Formula	Symmetry	Theory	Remark	Result
TcAl	P4/mmm, tetragonal	r²SCAN	-	unit cell volume 28.04 Å³; number of atoms in the cell 2
CsNO	Amm2, orthorhombic	PBEsol+D3(BJ)	-	cell volume 115.1 Å³; number of formula units Z 2
ordered CsK₁.₅Na₀.₅H₂F	C2, monoclinic	r²SCAN	-	cell volume V (24 atoms) 561.3 Å³
Mg3NiO4	R-3m	r2SCAN+U	-	unit-cell volume (hexagonal axes) 222.0 Å³; number of formula units Z 3
CaMgSi3	Pmn21	r²SCAN	-	unit cell volume 225.6 Å³; number of formula units Z 2
Nb2MoO8	Cmm2	r2SCAN+rVV10	-	unit cell volume (22 atoms) 261.6 Å³; volume per atom 11.89 Å³
Ag₅Te₂Cl	C2/m, monoclinic	GGA-PBEsol	doubtful: it relaxed to a cell whose proportions differ from the given one's by over 8%	unit-cell volume (Z = 2) 370.4 Å³
RhZn₂Ga	P6₃/mmc, hexagonal	r²SCAN	-	volume of the unit cell 120.9 Å³; number of atoms in the cell 8; volume per atom 15.11 Å³